First-principles data

| Formula | Space group | Method | Result |
|---|---|---|---|
| orthorhombic Tb3Os | Pnma, No. 62 | r²SCAN | average Bader volume per Tb atom 23.4 Å³; average Bader volume per Os atom 36.3 Å³ |
| orthorhombic BaAuScSe2S | Cmcm, No. 63 | r²SCAN | average Bader volume per Ba atom 25.9 Å³; average Bader volume per Au atom 22.1 Å³; average Bader volume per Sc atom 11.1 Å³; average Bader volume per Se atom 31.1 Å³; average Bader volume per S atom 24.6 Å³ |
| cubic AuAlCr4S8 | F-43m, No. 216 | r²SCAN | average Bader volume per Au atom 23.4 Å³; average Bader volume per Al atom 5.7 Å³; average Bader volume per Cr atom 9.8 Å³; average Bader volume per S atom 23.3 Å³ |
| tetragonal Hf2MnAl | P4/mmm, No. 123 | r²SCAN | average Bader volume per Hf atom 15.6 Å³; average Bader volume per Mn atom 17.4 Å³; average Bader volume per Al atom 19.6 Å³ |